DFT results

compound  theory  energy ΔE above the quartz-type phase [kJ/mol per T]
ATO-framework SiO<sub>2</sub> at T = 402 K and P = 4 bar  PBE-D3(BJ)  8.5